DFT results

At the HISS level, Nb5Cr (Cmmm) (at 20 GPa) shows a density of electronic states g(E) within roughly 0.2 eV on either side of the Fermi level of 0.836 states/eV per atom.

According to r²SCAN+U, NaSmCoWO$_{6}$ (P2$_{1}$) has a shear modulus of 63.8 GPa, an elastic modulus of 167 GPa, a Poisson's ratio (μ) of 0.31, a density ρ of 7.24 g/cm^3, an inverse volume compressibility of 143 GPa and a universal anisotropy index A^U of 0.04.

According to r²SCAN, Ca2PtCu3Ga4 (P-4m2) has a shortest Cu–Ga bond length of 2.43 Å, a shortest Pt–Ga bond length of 2.49 Å and a shortest Ca–Cu bond length of 3.13 Å.

According to HSE, BaSrPb (P4/nmm) (on the lattice of BaCaPb) has a calculated energy gap of 0.26 eV.

At the r²SCAN level, Sc$_{2}$IrGa (P4/mmm) shows a DOS at the Fermi level of 0.40 per eV per atom.

According to r²SCAN, SrO$_{2}$ (I4/mmm) (under 6 GPa) (remark: doubtful) has an orientationally averaged effective hole mass (harmonic average) of 2.303 m₀.

At the r²SCAN level, Sr$_{2}$CaSnTe$_{2}$Se$_{2}$ (P2/m) shows an a of 7.792 Å, a unit-cell parameter b of 4.500 Å, a unit-cell edge length c of 7.824 Å, a density ρ of 4.800 g/cm^3, a nearest-neighbor distance averaged over all atoms of 3.155 Å and a β (conventional cell) of 109.6 deg.

At the r²SCAN level, Sc$_{6}$P$_{2}$N (P2$_{1}$/c) shows a 450 nm reflectance of 29 %, a 550 nm reflectance of 36 %, a 633 nm reflectance of 40 % and a 650 nm reflectance of 41 %.

According to MS2, B2Si2Ge2AsP (P-4) (remark: doubtful: it includes the strain energy of another functional's geometry) has an enthalpy of mixing ΔH$_{mix}$ from the P$\bar{4}$ end members BSiGeAs and BSiGeP of 5.106 meV atom⁻¹.

At the r²SCAN+rVV10 level, La$_{2}$AgSb$_{4}$ (P$\bar{4}$m2) shows a shortest Ag–Sb bond length of 2.71 Å, a first-neighbor distance r(Sb–Sb) of 3.17 Å and a shortest La–Sb bond length of 3.30 Å.

According to r²SCAN+rVV10, C8H17NSSi (P-1) has a density of states effective mass for electrons of 3.9 m₀, an effective density of states in the conduction band at 300 K of 2e+20 per cm³, an energy of the next conduction band above the lowest one of 0.23 eV, an effective hole mass of 17 m₀, a m$_{dh}$* of 9.4 m₀ and a VB effective density of states at 300 K of 7.3e+20 per cm³.

According to r²SCAN+SOC, free holes in weberite (Na$_{2}$MgAlF$_{7}$) (remark: The holes are so heavy that they may hop rather than move in bands, which the calculation assumes) has a maximum power factor per unit relaxation time (PF/τ) at 300 K of 10 ×10¹⁰ W/(m K² s), a maximum power factor per unit relaxation time (PF/τ) at 600 K of 9.7 ×10¹⁰ W/(m K² s) and a maximum power factor per unit relaxation time (PF/τ) at 900 K of 8.3 ×10¹⁰ W/(m K² s).

At the HSE06+SOC level, the GaP–GaP0.875As0.125 heterointerface, strained to GaP0.875As0.125 (001) shows a conduction-band offset (second layer minus the first layer) of 0.0677 eV, a valence-band offset (first layer minus the second layer) of -0.0709 eV, a calculated bandgap of the first layer of 2.15 eV and a calculated bandgap of the second layer of 2.15 eV.

At the r²SCAN+rVV10 level, Ta$_{2}$Te$_{2}$Se (C2/m) shows an avg. Im ε$_{inter}$ for λ from 800 to 2500 nm of 11.

According to r²SCAN+rVV10, CuAlTeS (Cc) has a density ρ of 4.68 g/cm^3, a decomposition energy (negative if stable) of 43 meV atom⁻¹ and an E$_{coh}$ of 4.00 eV atom⁻¹.

According to r²SCAN with HSE06 band edges, a $\mathrm{Mn_{Rh}}$ center in Rh$_{2}$O$_{3}$(II) (remark: further charges may be stable) has an unpaired electron count at charge +1 of 3, an unpaired electron count at charge 0 of 4 and an unpaired electron count at charge -1 of 5.

According to GGA-PBEsol, Li5PSe (P4/mmm) has a total (electronic + ionic) dielectric constant of 16.2.

According to r²SCAN+rVV10, NbAu$_{2}$ (11$\bar{2}$0) (P6/mmm) on Ag$_{2}$ZnSnS$_{4}$ (001) (I$\bar{4}$2m) has a shortest nearest-neighbor distance across the interface of 2.45 Å and a dipole-induced potential shift at the interface of 0.23 eV.

At the r²SCAN level, inverse spinel Zn2SnO4 (Imma) shows an orientation-averaged linear CTE (1000 K) of 9.2 ×10⁻⁶ K⁻¹ and an orientation-averaged linear CTE (1300 K) of 9.3 ×10⁻⁶ K⁻¹.

According to r²SCAN, Ca2Pt6Sb (C2/m) has a CIELAB lightness L* of 79, a color coordinate a* of 3, a b* coordinate in CIELAB colour space of 3 and a chroma in the CIE L*a*b* colour space of 4.

At the r²SCAN+SOC level, free holes in C$_{8}$H$_{6}$CdCl$_{2}$N$_{4}$ (Cmcm) shows a maximum power factor per unit relaxation time (PF/τ) at 300 K of 7.7 ×10¹⁰ W/(m K² s), a maximum power factor per unit relaxation time (PF/τ) at 600 K of 9.1 ×10¹⁰ W/(m K² s) and a maximum power factor per unit relaxation time (PF/τ) at 900 K of 10 ×10¹⁰ W/(m K² s).

According to r²SCAN, Mg$_{4}$Hf (I4/mmm) has a shortest Mg–Hf bond length of 3.13 Å and a first-neighbor distance r(Mg–Mg) of 3.13 Å.

At the GGA-PBEsol level, LaGa$_{2}$AlSb$_{4}$ (C2/m) shows an E$_{form}$ of -0.20 eV atom⁻¹.

At the r²SCAN+rVV10 level, Cs$_{4}$EuBr$_{6}$ (R$\bar{3}$c) shows a local magnetic moment on Eu of 6.90 μB.